Calculated properties

1. tetragonal Ba1 Ge2 Ni2 (space group I4/mmm): DFT-r2SCAN cell volume (Z = 2) 203.0 Å³, volume per atom 20.30 Å³
2. D024 ZrPd3 (space group P63/mmc): B3LYP unit cell volume (Z = 4) 266.7 Å³
3. orthorhombic B1 Mn2 O4 (space group Pnma): r2SCANh conventional cell volume (Z = 4) 273.8 Å³
4. orthorhombic B2 Cd1 O4 (space group Cccm): DFT-HSE06 volume of the unit cell (28 atoms) 264.0 Å³, volume per atom 9.430 Å³
5. rhombohedral Fe3 Ni5 (space group R-3m): DFT-r2SCAN unit cell volume (hexagonal axes, 24 atoms) 264.6 Å³, volume per atom 11.03 Å³
6. Mg2SiGeO6 (space group C2/m): MACE-MPA-0+D3(BJ) (machine-learned potential) unit-cell volume (20 atoms) 174.2 Å³
7. rhombohedral La1 O3 Y1 (space group R-3): OFR2 unit cell volume (hexagonal axes, 30 atoms) 470.5 Å³
8. CdP4 (space group P21/c): SCAN volume of the conventional unit cell (Z = 2) 205.2 Å³
9. hexagonal Bi1 Sc2 Te1 (space group P6_3/mmc): r2SCAN+rVV10 volume of the conventional unit cell (8 atoms) 209.0 Å³, volume per atom 26.12 Å³
10. delafossite CuAlO2 (space group R-3m): DFT-r2SCAN unit cell volume (hexagonal axes, 12 atoms) 119.2 Å³
11. rhombohedral Ir9 Sr1 Y2 (space group R-3m): DFT-r2SCAN cell volume V (hexagonal axes, 36 atoms) 641.2 Å³
12. monoclinic Li4 Mo3 O8 (space group C2): r2SCAN+U unit cell volume (30 atoms) 324.0 Å³
13. rhombohedral Al3 Co1 Hf2 (space group R-3m): DFT-r2SCAN unit cell volume (hexagonal axes) 291.2 Å³, number of atoms in the cell 18
14. tetragonal Ge1 Si4 Sn1 (space group I-4m2): DFT-PBE unit cell volume (Z = 2) 278.0 Å³, volume per atom 23.17 Å³
15. β-quartz GeO2 (space group P6222): DFT-PBE volume of the conventional unit cell 152.0 Å³, number of atoms in the cell 9, volume per atom 16.89 Å³
16. trigonal Al1 As2 Bi1 Ga2 (space group P3m1): DFT-PBEsol unit-cell volume 307.3 Å³, number of formula units Z 2
17. orthorhombic As2 Ga5 P2 Sb1 (space group Imm2): DFT-PBEsol conventional cell volume 453.4 Å³, number of formula units Z 2
18. PdCrO2 delafossite: HSEsol unit cell volume (hexagonal axes) 130.1 Å³, number of formula units Z 3
19. cubic Cu2 Ga1 Hf1 (space group Fm-3m): DFT-r2SCAN unit cell volume (16 atoms) 231.5 Å³, volume per atom 14.47 Å³
20. orthorhombic Sb1 Sc6 Se4 (space group Cmcm): r2SCAN+rVV10 volume of the unit cell (Z = 4) 931.5 Å³
21. PdPt3Sn8 (space group Pm-3m): DFT-PBEsol cell volume V 269.6 Å³, number of atoms in the cell 12
22. orthorhombic Ba1 Ni4 Sr1 (space group Immm): DFT-PBEsol volume of the unit cell 240.2 Å³, number of formula units Z 2
23. orthorhombic SrCuCmS3 (space group Cmcm): DFT-r2SCAN unit cell volume (24 atoms) 540.5 Å³
24. orthorhombic Ni2 Pd2 Pt1 Zr1 (space group Imm2): HISS unit-cell volume (12 atoms) 171.2 Å³